At the DFT-r2SCAN level, hexagonal NbZn15 in P-6m2 shows a states at the Fermi level of 0.40 per eV per atom. According to HSE06 with spin–orbit coupling, tetragonal Ag6O8SeSi in I4_1/amd has a undoped Seebeck coefficient (a, 600 K) of -258 μV/K, a undoped Seebeck coefficient (a, 900 K) of -236 μV/K, a undoped Seebeck coefficient (c, 600 K) of -408 μV/K and a undoped Seebeck coefficient (c, 900 K) of -329 μV/K. At the DFT-HSE06 level, the Al-W pair (Al_Hf–W_Hf) in ordered Hf0.5Zr0.5O2 in Pc (ordered alloy structure) shows a binding energy (positive if they attract) (Fermi level at mid-gap) of 0.75 eV and a binding energy (positive if they attract) (between neutral defects) of 2.85 eV. According to r2SCAN+rVV10, monoclinic Na2PbSe4Th in P2/m has an electron density of states mass of 1.4 m_e, an effective density of conduction states at 300 K of 4.2e+19 per cm³, a distance to the next conduction band of 0.49 eV, a hole mass of 0.90 m_e, a hole density of states mass of 1.8 m_e and an effective density of valence states at 300 K of 6.2e+19 per cm³.